At the PBEsol level, Co2Cu2Ni3 (P-1) shows a conventional cell volume (7 atoms) of 74.48 Å³ and a volume per atom of 10.64 Å³.
At the r2SCAN level, CaLa2Bi2 (P4/mbm) shows a conventional cell volume (Z = 2) of 343.2 Å³ and a volume per atom of 34.32 Å³.
At the PBEsol level, La3Ru2Al3 (C2/m) shows a conventional cell volume (16 atoms) of 367.2 Å³.
At the r2SCAN+rVV10 level, Mg2NbN3 (Cc) shows a conventional cell volume of 250.8 Å³ and a number of formula units Z of 4.
According to PBEsol, Ti3C (Immm) has a conventional cell volume (8 atoms) of 113.7 Å³.
At the r2SCAN level, HfScTi2P2 (P4mm) shows a conventional cell volume (Z = 1) of 97.41 Å³ and a volume per atom of 16.24 Å³.
According to r2SCAN, TaPd5Si (P4/mmm) has a conventional cell volume (Z = 1) of 106.7 Å³.
At the r2SCAN level, W2RuC (P-3m1) shows a conventional cell volume of 101.9 Å³ and a number of formula units Z of 2.
At the r2SCAN level, rock-salt ScAs (Fm-3m) shows a conventional cell volume (Z = 4) of 164.1 Å³.
According to PBEsol, LaRh3Ga2 (P6/mmm) has a conventional cell volume (6 atoms) of 102.8 Å³.
At the r2SCAN+D4 level, In3AsSb2 (C2/m) shows a conventional cell volume of 646.4 Å³, a number of atoms in the cell of 24 and a volume per atom of 26.93 Å³.
According to LDA, TiAu4 (I4/m) has a conventional cell volume of 161.8 Å³, a number of formula units Z of 2 and a volume per atom of 16.18 Å³.
At the PET-OMat-S (machine-learned potential) level, Li2BaSnTe2Se2 (Fmm2) shows a conventional cell volume of 995.6 Å³ and a number of formula units Z of 4.
According to r2SCAN, CuScSeS (P3m1) has a conventional cell volume of 78.88 Å³ and a number of atoms in the cell of 4.
At the r2SCAN+rVV10 level, Lu3GeSe2 (Immm) shows a conventional cell volume (12 atoms) of 270.0 Å³.
According to r2SCAN, Fe2AlSi2 (Pcca) has a conventional cell volume of 244.2 Å³ and a number of atoms in the cell of 20.
At the r2SCAN level, MnRh6Zn (P4/mmm) shows a conventional cell volume of 109.3 Å³ and a number of formula units Z of 1.
According to PBEsol, NbAl (Cmmm) has a conventional cell volume of 65.54 Å³ and a number of atoms in the cell of 4.
According to PBE, HfCrCN (R3m) has a conventional cell volume (hexagonal axes) of 128.1 Å³ and a number of atoms in the cell of 12.
At the rev-vdW-DF2 level, AgC2Se2O6F6 (P-1) shows a conventional cell volume of 256.1 Å³ and a number of formula units Z of 1.
At the MS-PBEl level, Mg2Pt3Si (R-3m) shows a conventional cell volume (hexagonal axes) of 285.9 Å³ and a number of atoms in the cell of 18.
According to r2SCAN+U, Fe3Ti3O10 (Cm) has a conventional cell volume (Z = 2) of 369.6 Å³.
According to r2SCAN, CsTl2F7 (I4/mmm) has a conventional cell volume of 315.2 Å³, a number of atoms in the cell of 20 and a volume per atom of 15.76 Å³.
At the HSE03 level, Sr2RuGa (R3m) shows a conventional cell volume (hexagonal axes, 12 atoms) of 396.1 Å³ and a volume per atom of 33.01 Å³.